DFT results

S [P3121, No. 152], neutral interstitial fluorine (F_i), 24-atom cell, from the pure elements | DFT-PBEsol | defect formation energy -0.95 eV
half-Heusler LuNiSb [F-43m], neutral Ni vacancy, 24-atom cell, from the pure elements | DFT-r2SCAN | defect formation energy 0.68 eV
In2Ga4As5Sb [P3m1, No. 156], neutral vacancy on the arsenic sublattice (VAs) (site 1 of 5), 36-atom cell, from the pure elements | MS2 (remark: doubtful: it includes the strain energy of another functional's geometry) | defect formation energy 3.32 eV
tin sulfide (SnS2), neutral sulfur on the tin site (SSn) in a sheet, 36-atom cell, Sn-rich | PET-OMat-S (machine-learned potential) | defect formation energy 3.62 eV
strontium indium phosphide (SrIn2P2) [P63/mmc, No. 194], neutral vacancy on the phosphorus sublattice (VP), 30-atom cell, from the pure elements | PET-OMat-S (machine-learned potential) | defect formation energy 2.07 eV
Be2SiO4 [I-42d, No. 122], neutral vacancy on the silicon sublattice (VSi), Si-rich | DFT-r2SCAN | defect formation energy 13.97 eV
yttrium tantalum niobium oxide (Y2TaNbO8) [C2, No. 5], neutral niobium on the yttrium site (NbY) (site 2 of 2), 24-atom cell, from the pure elements | SevenNet-0 (machine-learned potential) | defect formation energy 5.36 eV
defect chalcopyrite ZnIn2Se4, neutral indium on the zinc site (InZn), under -1% of biaxial strain in the (001) plane, 35-atom cell, from the pure elements | DFT-PBEsol (remark: doubtful) | defect formation energy 1.00 eV
GaAlO3 [R32], neutral Al vacancy, 40-atom cell, from the pure elements | DFT-PBE (remark: doubtful: it includes the strain energy of another functional's geometry) | defect formation energy 11.76 eV
zinc-blende ZnSe [F-43m], neutral Se vacancy, 32-atom cell, Zn-rich | PBE+D3(BJ) (remark: doubtful: it includes the strain energy of another functional's geometry) | defect formation energy 2.65 eV
Sr2Pb2O3S [Fmm2, No. 42], neutral vacancy on the oxygen sublattice (VO) (site 1 of 2), 32-atom cell, from the pure elements | vdW-DF-C09 | defect formation energy 3.66 eV
Si2CGe [P3m1, No. 156], neutral interstitial hydrogen (H_i), 32-atom cell, from the pure elements | SCAN (remark: doubtful: it includes the strain energy of another functional's geometry) | defect formation energy 0.93 eV
Na2SeO4 [Fddd, No. 70], neutral interstitial selenium (Se_i), 28-atom cell, from the pure elements | DFT (LDA) (remark: doubtful: it includes the strain energy of another functional's geometry) | defect formation energy 1.77 eV
lithium lanthanum copper oxide (LiLa4CuO8) [Cmmm, No. 65], neutral vacancy on the oxygen sublattice (VO) (next to 1 Cu and 1 Li), 28-atom cell, from the pure elements | DFT (LDA) | defect formation energy 3.01 eV
ordered W0.5Mo0.5O3 [P4mm, No. 99], neutral vacancy on the oxygen sublattice (VO) (next to 1 Mo), under -1.6% of biaxial strain in the (001) plane, 32-atom cell, from the pure elements | DFT-PBEsol | defect formation energy 2.91 eV
GeSi3C3Sn [P3m1, No. 156], neutral vacancy on the carbon sublattice (VC) (next to 4 Si), 32-atom cell, from the pure elements | SevenNet-l3i5 (machine-learned potential) | defect formation energy -0.23 eV
Ba2Pd7Hg3O14 [C2/m], neutral O vacancy (site 5 of 5), 26-atom cell, from the pure elements | PW91 (remark: doubtful: it includes the strain energy of another functional's geometry) | defect formation energy 1.82 eV
Hg2Zn2S3Se [P3m1, No. 156], neutral selenium on the mercury site (SeHg) (next to 3 S and 1 Se), 32-atom cell, from the pure elements | DFT-PBEsol (remark: doubtful) | defect formation energy 2.17 eV
Pt2SSe2Te [Cm, No. 8], neutral tellurium on the platinum site (TePt) (next to 1 S, 3 Se and 2 Te), 36-atom cell, from the pure elements | PET-MAD-S 1.6 (machine-learned potential) (remark: doubtful: it relaxed to a cell whose proportions differ from the given one's by over 8%) | defect formation energy 1.96 eV
chalcopyrite CuGaSe2 [I-42d, No. 122], neutral vacancy on the copper sublattice (VCu), 32-atom cell, from the pure elements | DFT-PBE | defect formation energy 0.44 eV
InGa2AlO6 [R3], neutral Al-on-Ga antisite (site 1 of 2), 40-atom cell, from the pure elements | DFT-PBEsol | defect formation energy -2.80 eV
ordered TiGa0.5Al0.5 [Cmmm, No. 65], neutral vacancy on the gallium sublattice (VGa), 32-atom cell, from the pure elements | PET-OMAD-S (machine-learned potential) | defect formation energy 2.84 eV
ordered Hf0.125Zr0.875N [C2/m, No. 12], neutral interstitial hydrogen (H_i), 32-atom cell, from the pure elements | DFT (LDA) (remark: doubtful: it includes the strain energy of another functional's geometry) | defect formation energy 0.92 eV
SrPtSb [P-6m2], neutral Sb-on-Pt antisite, under +0.75% of biaxial strain in the (0001) plane (on the ordered crystal's own axes), 24-atom cell, from the pure elements | DFT-r2SCAN | defect formation energy 1.53 eV